Computed values

r2SCAN with HSE06 band edges gives antisite indium on the calcium sublattice in CaInF5 (C2/c) a charge-state transition level (-/+) referenced to the VBM of 5.73 eV and a charge-state transition level (-/+) under the CBM of 1.64 eV.

r2SCAN predicts that YMnGa (P-62m) (remark: the magnetic order is undecided) has a magnetic moment of 0.0 μB per atom.

r2SCAN gives Zr5Mn4Al (Pmmm) a Zr 4d partial density of states at the Fermi level per eV per Zr atom of 0.88, a Mn 3d partial density of states at the Fermi level per eV per Mn atom of 0.37 and an Al 3p partial density of states at the Fermi level per eV per Al atom of 0.27.

r2SCAN predicts that Ni2Si3 (P63/mmc) has a volume of 13 Å3/atom.

r2SCAN+rVV10 gives non-crystalline Zr27.1Lu13.4O29.7N29.7 (remark: a learned potential made the glass) a specific heat capacity in the harmonic approximation at 500 K of 0.394 J g⁻¹ K⁻¹ and a specific heat capacity in the harmonic approximation at 600 K of 0.406 J g⁻¹ K⁻¹.

vdW-DF2 gives InSe (C2/m) a volume of 34 Å3/atom.

HSE06 gives ZnY2O4 (Fd-3m) a formation energy from the elements of -2.9 eV atom⁻¹.

r2SCAN shifted to the HSE06 gap gives TlCaBiO4 (Imma) a long-wavelength index of refraction of 2.20, a clamped-ion dielectric permittivity ε(∞) of 4.86, an optical constant n at 589 nm of 2.33, a long-wavelength birefringence of 0.020, a refractive-index anisotropy at 589 nm of 0.050 and a direct-transition absorption onset at α = 1 × 10⁴ cm⁻¹ of 2.70 eV.

r2SCAN+rVV10 predicts that Fr2AgInI6 (Fm-3m) has a formation energy from the elements of -1.0 eV atom⁻¹.

r2SCAN gives Zn6InGa12 (R-3m) an unscreened Drude plasma energy of 6.49 eV, a minimum Drude plasma frequency over polarization directions of 5.94 eV, a lowest plasmon energy of 13.13 eV, a plasmonic figure of merit −ε′/ε″ at 633 nm of 2.0, a solar absorptivity of the opaque material of 12 % and a T_vis of a 10 nm film of 11 %.

r2SCAN gives Ca2Au4Zn3Sn (P-4m2) a maximum ρλ over the transport axes of 27.8 ×10⁻¹⁶ Ω m².

r2SCAN+rVV10 gives Sr3Ag2As4 (C2/m) a Re(ε) at 633 nm of 7.9 and an imaginary relative permittivity (2nk) at 633 nm of 8.6.

r2SCAN gives Bi4V2O11 (P-1) an effective mass of holes at 15° to the ab-plane normal of 1.2 m_e, an effective mass of holes at an angle of 17° to [110] of 3.3 m_e and an effective mass of holes at an angle of 22° to [1−10] of 9.5 m_e.

r2SCAN+U predicts that trirutile Ta2VO6 (001) (terminated by half a plane of VO2 over TaO2) has a V surface-atom displacement along the outward normal, referenced to the slab center of 0.12 Å and an O surface-atom displacement along the outward normal, referenced to the slab center of 0.09 Å.

r2SCAN gives TiNi2Ga2 (Pmmn) an interband part of Im ε(ω) at a photon energy of 0.5 eV of 35, an interband part of Im ε(ω) at a photon energy of 0.75 eV of 36, an interband part of Im ε(ω) at a photon energy of 1 eV of 31, an interband part of Im ε(ω) at a photon energy of 1.25 eV of 24, an interband part of Im ε(ω) at a photon energy of 1.5 eV of 27 and an interband part of Im ε(ω) at a photon energy of 2 eV of 18.

AM05 predicts that hexagonal Ni3N has a lowest Γ-point phonon frequency excluding acoustic modes (imaginary reported as negative) of 135.0 cm-1.